Crystal & Symmetry & System & Functional & Remark & Result \\
\hline
Sr$_{2}$CaCu$_{2}$ & P4/mbm & - & HSE06 hybrid DFT & - & density of states within about 0.4 eV of the Fermi energy 0.532 states/eV per atom \\
VTa$_{4}$TiC$_{6}$ & P$\bar{3}$m1 & - & DFT-LDA & - & density of states within about 0.4 eV of the Fermi energy 0.363 states/eV per atom \\
TiNbWN3 & P3m1 & neutral N vacancy (next to 3 Nb and 3 W), 24-atom cell & BEEF-vdW & - & density of states within about 0.4 eV of the Fermi energy 0.507 states/eV per atom \\
LaVNiP$_{2}$ & I$\bar{4}$m2 & strontium at the lanthanum position, 1/5 substitution & r2SCAN meta-GGA & - & density of states within about 0.4 eV of the Fermi energy 0.427 states/eV per atom; DOS spin polarization near E$_{F}$ 39.23 %; total spin moment per cell 8.903 Bohr magnetons; maximum atom-resolved spin moment 1.496 Bohr magnetons \\
Zr$_{6}$Ti$_{10}$PN$_{15}$ & C222 & - & HSE06 hybrid DFT & - & density of states within about 0.4 eV of the Fermi energy 0.339 states/eV per atom \\
Ta$_{2}$NiSi$_{3}$ & Fmmm & lattice fixed to that of Zr$_{2}$NiSi$_{3}$ & DFT (PBEsol) & - & density of states within about 0.4 eV of the Fermi energy 0.558 states/eV per atom \\
TiVNb2O8 & Immm & - & DFT (PBEsol) & - & density of states within about 0.4 eV of the Fermi energy 0.467 states/eV per atom; DOS spin polarization near E$_{F}$ 48.96 %; polycrystalline shear modulus in the Voigt-Reuss-Hill approximation 99.74 GPa; Hill Young's modulus E$_{H}$ 261.3 GPa; ω$_{max}$(Γ) of the simulation cell 690.2 cm⁻¹; maximum atom-resolved spin moment 1.412 Bohr magnetons \\
Nb2WSi3C6 & P3m1 & - & vdW-DF3-opt1 & - & density of states within about 0.4 eV of the Fermi energy 0.294 states/eV per atom \\
Y$_{2}$Sc$_{2}$BBr$_{5}$ & C2/m & selenium at the bromine position (next to 3 Sc and 1 Y), 1/15 substitution & r2SCAN meta-GGA & doubtful: the average over energy may be far from the value at the Fermi level itself, and can even change the other way & density of states within about 0.4 eV of the Fermi energy 0.372 states/eV per atom \\
Cr$_{2}$OTeCl$_{2}$ & Pmmn & P = 1 GPa & r2SCAN meta-GGA & - & density of states within about 0.4 eV of the Fermi energy 0.386 states/eV per atom; DOS spin polarization near E$_{F}$ 89.03 %; maximum atom-resolved spin moment 3.176 Bohr magnetons \\
Pt$_{6}$Ge$_{3}$Si & C2/m & palladium at the platinum position (next to 3 Ge, 5 Pt and 2 Si), 1/18 substitution & optB88-vdW & - & density of states within about 0.4 eV of the Fermi energy 0.358 states/eV per atom \\
Sr$_{3}$TiFe$_{2}$O$_{9}$ & P4/mmm & [110] axis strained uniaxially by +1.6% & TASK & - & density of states within about 0.4 eV of the Fermi energy 0.128 states/eV per atom; DOS spin polarization near E$_{F}$ 36.88 %; maximum atom-resolved spin moment 3.627 Bohr magnetons \\
Lu$_{6}$IrTe$_{2}$ & P$\bar{6}$2m & - & DFT-LDA & - & density of states within about 0.4 eV of the Fermi energy 0.873 states/eV per atom \\
Ti$_{2}$CrIr & P4/mmm & neutral iridium antisite on the titanium site, simulation box of 32 atoms & DFT (PBEsol) & - & density of states within about 0.4 eV of the Fermi energy 0.785 states/eV per atom; DOS spin polarization near E$_{F}$ -10.30 %; total spin moment per cell 2.288 Bohr magnetons; maximum atom-resolved spin moment 0.409 Bohr magnetons \\
Nb$_{5}$TiCN$_{5}$ & P3m1 & - & DFT (PBEsol) & - & density of states within about 0.4 eV of the Fermi energy 0.419 states/eV per atom; polycrystalline shear modulus in the Voigt-Reuss-Hill approximation 197.1 GPa; Hill Young's modulus E$_{H}$ 489.6 GPa; stiffness matrix element C11 569.0 GPa; stiffness matrix element C12 200.7 GPa; stiffness matrix element C13 130.1 GPa \\
Zr5S2 & P-1 & neutral Zr vacancy (3-fold site), 28-atom cell & HSE12s & - & density of states within about 0.4 eV of the Fermi energy 0.587 states/eV per atom \\